First-principles data

Ag3ZnCr8Se16 (space group R3m) by DFT-r2SCAN → cell volume per atom 21.5 Å3/atom